Calculated properties

With r²SCAN+rVV10, we obtain for Ba10In2N3 (C2/m) a net magnetization of 0.07 μB/atom.
Calculations on Ti7TcO8(SO4)8 (P1, #1) with DFT-r2SCAN yield a net magnetization of 0.00 μB/atom.
Calculations on LiHfSe2 (P-3m1, #164) with DFT-r2SCAN yield a net magnetization of 0.00 μB/atom.
With r²SCAN+U, we obtain for InVO3 (P4mm) a net magnetization of 0.00 μB/atom.
Calculations on Ba4AlSn3 (Pmm2, #25) with DFT-r2SCAN yield a net magnetization of 0.07 μB/atom.
Calculations on TiW2Re (Immm, #71) with DFT-r2SCAN yield a net magnetization of 0.00 μB/atom.
With DFT-r2SCAN, we obtain for Ti2ReAl (Pmma, #51) a net magnetization of 0.00 μB/atom.
With r²SCAN+rVV10, we obtain for (NH4)3CsGe4Br12 (R3) a net magnetization of 0.00 μB/atom.
With DFT-r2SCAN, we obtain for MoFe4Ru (F-43m, #216) a net magnetization of 1.67 μB/atom.
With DFT-PBEsol, we obtain for Sr4TiRuO8 (Cmmm, #65) a net magnetization of 0.14 μB/atom.
With r²SCAN+rVV10, we obtain for Ba2MgO3 (Immm, #71) a net magnetization of 0.00 μB/atom.
With DFT-r2SCAN, we obtain for Mn2CuSnS4 (I-42m, #121) a net magnetization of 0.00 μB/atom.
Calculations on BeHf6N4 (Cmcm, #63) with DFT-r2SCAN yield a net magnetization of 0.00 μB/atom.
With DFT-r2SCAN, we obtain for CsSr2LaNi8P8 (P4mm, #99) a net magnetization of 0.00 μB/atom.
Calculations on calcio-olivine (calcium orthosilicate) with PBE0 yield a net magnetization of 0.00 μB/atom.
With DFT-r2SCAN, we obtain for Rb4IrO4 (C2/m) a net magnetization of 0.33 μB/atom.
With DFT-r2SCAN, we obtain for TiFeSi (Amm2, #38) a net magnetization of 0.00 μB/atom.
With DFT-r2SCAN, we obtain for ScMo3Fe8 (P3m1, #156) a net magnetization of 1.57 μB/atom.
With r²SCAN+U+rVV10, we obtain for layered perovskite distrontium titanate a net magnetization of 0.00 μB/atom.
Calculations on C15 CaNi2 with DFT-r2SCAN (remark: the magnetic order is undecided) yield a net magnetization of 0.13 μB/atom.
With DFT-r2SCAN, we obtain for Ca2GaPN4 (Pmn2_1, #31) a net magnetization of 0.00 μB/atom.
Calculations on BaSO4 (barium sulphate) (P6_222, #180) with DFT-r2SCAN yield a net magnetization of 0.00 μB/atom.
Calculations on NbV2W7 (P2/m, #10) with DFT-r2SCAN yield a net magnetization of 0.00 μB/atom.
With DFT-PBEsol, we obtain for Co6NiAgCu4 (Cm, #8) a net magnetization of 0.87 μB/atom.